DFT results

Within DFT (r2SCAN), CaHg3 (Pm-3m) is found to have a volume of the unit cell of 100.1 Å³ and a number of formula units Z of 1.
Within DFT (r2SCAN), YAsSe (P4/nmm) is found to have a volume of the unit cell of 133.7 Å³ and a number of formula units Z of 2.